Ni₇O₈ (space group Cmmm, No. 65), double counting: following, bands: r2scan, kelvin: 600, wavelength: 633 by r2SCAN+DMFT at 600 K with a U on the anions -> DMFT-calculated reflectivity R at λ = 633 nm 13 %, α_DMFT(λ = 633 nm) 5.2 per μm, threshold energy hν for an absorption coefficient of 5 per μm (insulator, DMFT) 1.9 eV, DMFT solar absorptance of an insulating film 200 nm thick 53 %